First-principles data

monoclinic InAuPd4 in C2/m by r2SCAN+SOC → ΔHf -0.36 eV per atom
LaCeCu2Sn2 in P-6m2 by MACE-MPA-0 (machine-learned potential) → ΔHf -0.54 eV per atom
tetragonal Ag5La4Ca in P4/mmm by BLYP (remark: doubtful: it includes the strain energy of another functional's geometry) → ΔHf -0.33 eV per atom
AlSbO4 in Pbcn by r2SCAN → ΔHf -2.30 eV per atom